Simulation summary

When SnGeSi4N8 (Pm) is calculated with GFN1-xTB (tight binding), the cell volume is 164.1 Å³, the number of atoms in the cell is 14 and the volume per atom is 11.72 Å³. When tetragonal IrHfSb (P42/mmc) is calculated with optPBE-vdW, the cell volume is 131.8 Å³ and the number of formula units Z is 2. When rhombohedral Cr2V3 (R-3m) is calculated with GGA-PBEsol, the volume of the conventional unit cell (hexagonal axes) is 181.7 Å³ and the number of atoms in the cell is 15. When orthorhombic Pb3In3Sc2 (Pmmm) is calculated with r²SCAN, the unit cell volume (8 atoms) is 200.6 Å³.